Calculations on ordered HgS0.125Te0.875 (space group Pmmm, No. 47) with PET-OMat-S (machine-learned potential) yield a unit cell volume (16 atoms) of 454.0 Å³.
With PBEsol, we obtain for Mg3CdTe4 (space group P-43m, No. 215) a unit cell volume of 268.4 Å³ and a number of formula units Z of 1.
Calculations on Hg3SSe2 (space group Cc, No. 9) with PET-OMat-S (machine-learned potential) yield a unit cell volume (24 atoms) of 707.9 Å³ and a volume per atom of 29.50 Å³.
With PBEsol, we obtain for AuSi4Sb2 (space group C2/m, No. 12) a unit cell volume (Z = 2) of 295.7 Å³.
Calculations on Y6Al2O (space group Fm-3m, No. 225) with optB88-vdW yield a unit cell volume of 865.2 Å³ and a number of formula units Z of 4.
With LDA, we obtain for Pd3Si (space group Pnma) a unit cell volume of 221.3 Å³ and a number of atoms in the cell of 16.
With MS2, we obtain for Li2SiSeO6 (space group R3, No. 146) a unit cell volume (hexagonal axes) of 275.2 Å³ and a number of atoms in the cell of 30.
With HSE06, we obtain for MgCd2SSe2 (space group Cmc2_1, No. 36) a unit cell volume of 643.0 Å³ and a number of atoms in the cell of 24.